r²SCAN+rVV10 predicts that W<sub>2</sub>CrSe<sub>4</sub>S<sub>2</sub> (Pc) has an energy above the hull (EAH) of 111 meV/atom, an energy of cohesion of 4.80 eV/atom, a density of states at the Fermi level of 0.22 per eV per atom, a bare Sommerfeld coefficient of 4.59 mJ/(mol K²), a density ρ of 7.58 g cm⁻³ and a formation energy per atom including spin-orbit coupling of -0.616 eV/atom. PBEsol+DMFT gives Mo<sub>2</sub>NbSe<sub>4</sub>Te<sub>2</sub> (P-6m2) (+0.8% strain applied along the [11-20] axis) a γ of 21.474 mJ/(mol K²). PBEsol+DMFT predicts that AgCuCo<sub>6</sub> (Pmm2) has a γ of 291.04 mJ/(mol K²). r²SCAN predicts that Pt<sub>10</sub>CaBa (Pmmm) has an energy above the hull (EAH) of 5 meV/atom, an energy of cohesion of 5.65 eV/atom, a density of states at the Fermi level of 0.54 per eV per atom, a bare Sommerfeld coefficient of 15.4 mJ/(mol K²), a density ρ of 15.69 g cm⁻³ and a formation energy per atom including spin-orbit coupling of -0.545 eV/atom. r²SCAN gives NaAuS<sub>2</sub>O<sub>8</sub> (P2<sub>1</sub>/c) a 50 K vibrational entropy of 32 J/(mol K), a 100 K vibrational entropy of 84 J/(mol K), a 200 K vibrational entropy of 172 J/(mol K), a 298 K vibrational entropy of 242 J/(mol K), a 600 K vibrational entropy of 404 J/(mol K) and a 1000 K vibrational entropy of 542 J/(mol K). r²SCAN predicts that Rh<sub>4</sub>ZrLa<sub>2</sub>Ge<sub>3</sub> (P-4m2) has an energy above the hull (EAH) of 9 meV/atom, an energy of cohesion of 5.66 eV/atom, a density of states at the Fermi level of 0.44 per eV per atom, a bare Sommerfeld coefficient of 10.3 mJ/(mol K²) and a density ρ of 8.60 g cm⁻³. r²SCAN gives Ni<sub>10</sub>ScSr (Pmmm) an energy above the hull (EAH) of 32 meV/atom, an energy of cohesion of 4.48 eV/atom, a density of states at the Fermi level of 0.78 per eV per atom, a bare Sommerfeld coefficient of 22.0 mJ/(mol K²) and a density ρ of 7.47 g cm⁻³. r²SCAN predicts that Zn<sub>4</sub>Cu<sub>8</sub>Sr (I4/mmm) has an energy above the hull (EAH) of 68 meV/atom, an energy of cohesion of 3.04 eV/atom, a density of states at the Fermi level of 0.36 per eV per atom, a bare Sommerfeld coefficient of 10.9 mJ/(mol K²) and a density ρ of 7.72 g cm⁻³. r²SCAN predicts that NbVIr2 (P4/mmm) has an energy above the hull (EAH) of 8 meV/atom, an energy of cohesion of 6.94 eV/atom, a density of states at the Fermi level of 0.52 per eV per atom, a bare Sommerfeld coefficient of 4.92 mJ/(mol K²), a density ρ of 14.84 g cm⁻³ and a formation energy per atom including spin-orbit coupling of -0.603 eV/atom. GGA-PBEsol predicts that SrBaNF (R3m) has a softest optical mode frequency at q = 0 (negative if unstable) of 84.86 cm-1, a mean linear expansion coefficient α at 300 K of 19.65 ppm/°C, an in-plane (⊥ c) coefficient of linear thermal expansion at 300 K of 18.29 ppm/°C, a CTE ∥ c at 300 K of 22.37 ppm/°C, a mean Gruneisen parameter ⟨γ⟩ (300 K) of 1.536 and an isobaric heat capacity C<sub>p</sub> at T = 300 K of 95.12 J/(mol K). PBEsol+DMFT predicts that VHf<sub>4</sub>SSe<sub>9</sub> (P3m1) (in the Hf<sub>4</sub>ZrSSe<sub>9</sub> lattice) has a γ of 86.55 mJ/(mol K²). r²SCAN predicts that AlTaMg<sub>2</sub>B<sub>8</sub> (P6/mmm) has an energy above the hull (EAH) of 15 meV/atom, an energy of cohesion of 5.72 eV/atom, a density of states at the Fermi level of 0.16 per eV per atom, a bare Sommerfeld coefficient of 4.7 mJ/(mol K²), a density ρ of 5.20 g cm⁻³ and a formation energy per atom including spin-orbit coupling of -0.347 eV/atom. r²SCAN predicts that Zn<sub>5</sub>CoZr<sub>6</sub> (Immm) has an energy above the hull (EAH) of 14 meV/atom, an energy of cohesion of 4.16 eV/atom, a density of states at the Fermi level of 0.53 per eV per atom, a bare Sommerfeld coefficient of 15.1 mJ/(mol K²) and a density ρ of 7.13 g cm⁻³. PBEsol+DMFT predicts that NiTa<sub>2</sub> (Fmmm) has a γ of 6.987 mJ/(mol K²). PBEsol+DMFT predicts that the (0001) surface of Pd3In (P63/mmc) (6.8 Å film) has a γ of 4.404 mJ/(mol K²). r²SCAN gives Bi<sub>2</sub>GdO<sub>4</sub>I (P4/mmm) a 50 K vibrational entropy of 33.6 J/(mol K), a 100 K vibrational entropy of 87.2 J/(mol K), a 200 K vibrational entropy of 173.6 J/(mol K), a 298 K vibrational entropy of 239.2 J/(mol K), a 600 K vibrational entropy of 368.0 J/(mol K) and a 1000 K vibrational entropy of 467.2 J/(mol K).